Calculated properties

At the PBEsol level, Ba<sub>2</sub>YBiO<sub>6</sub> (barium yttrium bismuth oxide) (space group R-3, rhombohedral) shows a volume of the unit cell (hexagonal axes, 30 atoms) of 468.6 Å³ and a volume per atom of 15.62 Å³. According to r2SCAN, Ga<sub>2</sub>Cu<sub>2</sub>STe<sub>3</sub> (space group P1, triclinic) has a unit cell volume of 199.3 Å³ and a number of atoms in the cell of 8. According to PET-MAD-S 1.6+D3(BJ) (machine-learned potential), Hg<sub>3</sub>ZnTe<sub>4</sub> (mercury zinc telluride) (space group Pm, monoclinic) has a cell volume of 264.1 Å³ and a number of formula units Z of 1. At the r2SCAN level, Al<sub>5</sub>In<sub>3</sub>PAs<sub>7</sub> (space group Pm, monoclinic) shows a unit cell volume of 391.6 Å³ and a number of formula units Z of 1. At the PBEsol level, Pt<sub>2</sub>PdCo<sub>3</sub> intermetallic (space group P3m1, trigonal) shows a volume of the unit cell of 77.95 Å³, a number of formula units Z of 1 and a volume per atom of 12.99 Å³. According to r2SCAN, Ta<sub>2</sub>MnCu<sub>3</sub>Rb<sub>6</sub>Se<sub>4</sub>S<sub>8</sub> (space group Fddd, orthorhombic) has a unit cell volume of 5541 Å³ and a number of formula units Z of 8. According to EAM (force field), W<sub>5</sub>Mo<sub>4</sub> intermetallic (space group C2/m, monoclinic) has a unit-cell volume of 285.7 Å³ and a number of formula units Z of 2. At the TM level, RbBiS<sub>2</sub> (rubidium bismuth sulfide) (space group R3m, rhombohedral) shows a unit cell volume (hexagonal axes, 12 atoms) of 340.0 Å³. According to PBEsol, GaInB<sub>2</sub>N<sub>4</sub> (space group I-4, tetragonal) has a cell volume V of 142.7 Å³ and a number of formula units Z of 2. At the r2SCAN level, LaMn<sub>2</sub>Pt<sub>3</sub> intermetallic (space group P6/mmm, hexagonal) shows a unit cell volume (6 atoms) of 111.2 Å³. At the EAM (force field) level, TaMo intermetallic (space group P4/nmm, tetragonal) shows a cell volume V (Z = 4) of 133.8 Å³. At the r2SCAN+rVV10 level, K<sub>3</sub>BeH<sub>5</sub> (potassium beryllium hydride) (space group I4/mcm, tetragonal) shows a cell volume V (36 atoms) of 556.6 Å³.